AlSb (P42/mnm), at 300 K by r2SCAN+rVV10 → frequency at which the normalised accumulated lattice thermal conductivity for 100 nm crystallites reaches 50% 64 cm-1, frequency at which the normalised accumulated lattice thermal conductivity for 100 nm crystallites reaches 90% 113 cm-1
Pt3PdAg2S8 (No. 10), at 600 K by DFT (r2SCAN) → frequency at which the normalised accumulated lattice thermal conductivity for 100 nm crystallites reaches 50% 46 cm-1, frequency at which the normalised accumulated lattice thermal conductivity for 100 nm crystallites reaches 90% 159 cm-1
Ba3Sc4O9 (R-3), at 300 K by DFT (r2SCAN) → frequency at which the normalised accumulated lattice thermal conductivity for 100 nm crystallites reaches 50% 113 cm-1, frequency at which the normalised accumulated lattice thermal conductivity for 100 nm crystallites reaches 90% 336 cm-1
Ca2MnWO6 (P21/c), at 300 K by r2SCAN+U → frequency at which the normalised accumulated lattice thermal conductivity for 100 nm crystallites reaches 50% 76 cm-1, frequency at which the normalised accumulated lattice thermal conductivity for 100 nm crystallites reaches 90% 239 cm-1
Zn2GeSiN4 (I-42m), at 600 K by DFT (r2SCAN) → frequency at which the normalised accumulated lattice thermal conductivity for 100 nm crystallites reaches 50% 117 cm-1, frequency at which the normalised accumulated lattice thermal conductivity for 100 nm crystallites reaches 90% 234 cm-1
VMg2SbO6 (No. 146), at 600 K by DFT (r2SCAN) → frequency at which the normalised accumulated lattice thermal conductivity for 100 nm crystallites reaches 50% 105 cm-1, frequency at which the normalised accumulated lattice thermal conductivity for 100 nm crystallites reaches 90% 302 cm-1
cobalt sulfarsenide (No. 31), at 300 K by DFT (r2SCAN) → frequency at which the normalised accumulated lattice thermal conductivity for 100 nm crystallites reaches 50% 136 cm-1, frequency at which the normalised accumulated lattice thermal conductivity for 100 nm crystallites reaches 90% 257 cm-1
SrBaNI (No. 166), at 300 K by r2SCAN+rVV10 → frequency at which the normalised accumulated lattice thermal conductivity for 100 nm crystallites reaches 50% 58 cm-1, frequency at which the normalised accumulated lattice thermal conductivity for 100 nm crystallites reaches 90% 135 cm-1
AlH3 (R-3c), at 300 K by DFT (r2SCAN) → frequency at which the normalised accumulated lattice thermal conductivity for 100 nm crystallites reaches 50% 196 cm-1, frequency at which the normalised accumulated lattice thermal conductivity for 100 nm crystallites reaches 90% 300 cm-1
Ti7Ga2O6 (No. 12), at 600 K by DFT (r2SCAN) → frequency at which the normalised accumulated lattice thermal conductivity for 100 nm crystallites reaches 50% 110 cm-1, frequency at which the normalised accumulated lattice thermal conductivity for 100 nm crystallites reaches 90% 240 cm-1
ZrCrAgS4 (No. 74), at 300 K by DFT (r2SCAN) → frequency at which the normalised accumulated lattice thermal conductivity for 100 nm crystallites reaches 50% 49 cm-1, frequency at which the normalised accumulated lattice thermal conductivity for 100 nm crystallites reaches 90% 187 cm-1
K4Al3Si3O12 (P-43n), at 600 K by DFT (r2SCAN) → frequency at which the normalised accumulated lattice thermal conductivity for 100 nm crystallites reaches 50% 65 cm-1, frequency at which the normalised accumulated lattice thermal conductivity for 100 nm crystallites reaches 90% 486 cm-1
Ta3TiO6 (No. 148), at 300 K by r2SCAN+U → frequency at which the normalised accumulated lattice thermal conductivity for 100 nm crystallites reaches 50% 67 cm-1, frequency at which the normalised accumulated lattice thermal conductivity for 100 nm crystallites reaches 90% 173 cm-1
ordered Ba0.8Ca0.2F2 (No. 87), at 300 K by DFT (r2SCAN) → frequency at which the normalised accumulated lattice thermal conductivity for 100 nm crystallites reaches 50% 51 cm-1, frequency at which the normalised accumulated lattice thermal conductivity for 100 nm crystallites reaches 90% 122 cm-1
SrGeB2O6 (No. 148), at 600 K by DFT (r2SCAN) → frequency at which the normalised accumulated lattice thermal conductivity for 100 nm crystallites reaches 50% 92 cm-1, frequency at which the normalised accumulated lattice thermal conductivity for 100 nm crystallites reaches 90% 289 cm-1
MnFeSe2 (P-4m2), at 300 K by r2SCAN+rVV10 → frequency at which the normalised accumulated lattice thermal conductivity for 100 nm crystallites reaches 50% 54 cm-1, frequency at which the normalised accumulated lattice thermal conductivity for 100 nm crystallites reaches 90% 166 cm-1
Cu3TaSe2S2 (Cmm2), at 600 K by DFT (r2SCAN) → frequency at which the normalised accumulated lattice thermal conductivity for 100 nm crystallites reaches 50% 44 cm-1, frequency at which the normalised accumulated lattice thermal conductivity for 100 nm crystallites reaches 90% 70 cm-1
Cr2SeS3 (P3m1), at 300 K by r2SCAN+rVV10 → frequency at which the normalised accumulated lattice thermal conductivity for 100 nm crystallites reaches 50% 107 cm-1, frequency at which the normalised accumulated lattice thermal conductivity for 100 nm crystallites reaches 90% 187 cm-1
SnBaTe2 (No. 14), at 300 K by r2SCAN+rVV10 → frequency at which the normalised accumulated lattice thermal conductivity for 100 nm crystallites reaches 50% 47 cm-1, frequency at which the normalised accumulated lattice thermal conductivity for 100 nm crystallites reaches 90% 100 cm-1
SnTiO4 (No. 8), at 300 K by DFT (r2SCAN) → frequency at which the normalised accumulated lattice thermal conductivity for 100 nm crystallites reaches 50% 98 cm-1, frequency at which the normalised accumulated lattice thermal conductivity for 100 nm crystallites reaches 90% 239 cm-1
SnCoNb (No. 216), at 600 K by DFT (r2SCAN) → frequency at which the normalised accumulated lattice thermal conductivity for 100 nm crystallites reaches 50% 111 cm-1, frequency at which the normalised accumulated lattice thermal conductivity for 100 nm crystallites reaches 90% 201 cm-1
CuAgPSe4 (No. 82), at 300 K by r2SCAN+rVV10 → frequency at which the normalised accumulated lattice thermal conductivity for 100 nm crystallites reaches 50% 29 cm-1, frequency at which the normalised accumulated lattice thermal conductivity for 100 nm crystallites reaches 90% 95 cm-1
MnEuSbF (No. 129), at 300 K by DFT (r2SCAN) → frequency at which the normalised accumulated lattice thermal conductivity for 100 nm crystallites reaches 50% 60 cm-1, frequency at which the normalised accumulated lattice thermal conductivity for 100 nm crystallites reaches 90% 159 cm-1
PdMg2F8 (No. 12), at 300 K by DFT (r2SCAN) → frequency at which the normalised accumulated lattice thermal conductivity for 100 nm crystallites reaches 50% 82 cm-1, frequency at which the normalised accumulated lattice thermal conductivity for 100 nm crystallites reaches 90% 251 cm-1